Simulation summary

Q: What does N12 give for CaS₂ in Immm, #71 (remark: without LO-TO splitting)?
A: The highest zone-center phonon is 493 cm⁻¹.

Q: What does r2SCAN meta-GGA give for NaBaCuO2 in P2/c?
A: The energy above hull is 35 meV/atom, the cohesive energy is 4.27 eV/atom and the density is 5.06 g/cm³.

Q: What does r2SCAN + SOC give for CdGa₂SnAs₄ in I4̄2m, #121 (remark: The undoped crystal's own electrons and holes change the coefficient by 10 μV/K or more up to 10¹⁹ per cm³ at 600 K and up to 10¹⁹ at 900 K, and the second set's often at heavier doping and lower temperature too. Those values, of which some even have their sign reversed, hang on the gap, and on giving electrons and holes the same relaxation time. r2SCAN usually makes a gap too narrow. HSE06 gives these bands a gap of 0.57 eV)?
A: The undoped Seebeck coefficient with scattering by density of states (300 K) is -308 μV/K, the undoped Seebeck coefficient with scattering by density of states (600 K) is -139 μV/K and the undoped Seebeck coefficient with scattering by density of states (900 K) is -92 μV/K.

Task: estimate the r2SCAN meta-GGA result for Co₂GaB in C2/m, #12.
Answer: formation energy -0.2 eV per atom

Task: estimate the r2SCAN meta-GGA result for Rh₂VIn in P4/mmm, #123.
Answer: plasma frequency 3.74 eV, rms Fermi velocity 4.04 ×10⁵ m/s, resistivity times mean free path 15.2 ×10⁻¹⁶ Ω m², lowest plasma frequency 2.83 eV, highest plasma frequency 5.09 eV and resistivity times mean free path along best axis 8.80 ×10⁻¹⁶ Ω m²

Q: What does r2SCAN meta-GGA give for Ba8RhPt2Sb in P2/m?
A: The field gradient Vzz (Rh) is -3.89 ×10²¹ V/m², the field gradient's asymmetry (Rh) is 0.76, the field gradient Vzz (Sb) is -11.0 ×10²¹ V/m², the field gradient's asymmetry (Sb) is 1, the quadrupole coupling size (Sb) is 145 MHz and the highest NQR line (Sb) is 38.4 MHz.

Q: What does r2SCAN meta-GGA give for ZrZnGe in I4/mmm, #139?
A: The shear modulus is 62.2 GPa, the Young's modulus is 159 GPa, the Poisson ratio is 0.28, the density is 7.31 g/cm³, the hydrostatic bulk modulus is 118 GPa and the universal anisotropy index is 0.76.

Task: estimate the r2SCAN+U result for Sc₃CrO₆ in R3̄, #148.
Answer: other spins edge below the valence band top 1.34 eV and other spins edge above the conduction band bottom 0.25 eV